Calculated properties

## ytterbium orthovanadate [I41/amd]
optB88-vdW results
magnetic moment: 1.00 μB per formula unit

## Sc4MnAl3 [Pmmm]
r2SCAN results
magnetic moment: 0.00 μB per formula unit

## NbSb7F40 [P-1]
rev-vdW-DF2 results
magnetic moment: 0.00 μB per formula unit

## potassium triselenide [Cmc21]
r2SCAN+rVV10 results
magnetic moment: 0.00 μB per formula unit

## RbPu4O12 [C2/m]
r2SCAN results
magnetic moment: 9.00 μB per formula unit

## MnFeSn4 [I422]
r2SCAN results
remark: other calculations of this phase find no net moment
magnetic moment: 5.25 μB per formula unit

## Sr7Pb2Ta2N6 [C2]
r2SCAN+rVV10 results
magnetic moment: 0.00 μB per formula unit

## K2Cd3As4 [Ibam]
r2SCAN+rVV10 results
magnetic moment: 0.00 μB per formula unit

## CsRb2NpCl6 [P21/c]
r2SCAN+U results
magnetic moment: 4.0 μB per formula unit

## BeAl2SiN4 [I-4]
r2SCAN+rVV10 results
magnetic moment: 0.00 μB per formula unit

## Fe2(PO4)3 [R-3c]
r2SCAN+U results
magnetic moment: 13.00 μB per formula unit

## CuMnAlF6 [P-31c]
r2SCAN results
remark: another spin order may be lower
magnetic moment: 5.00 μB per formula unit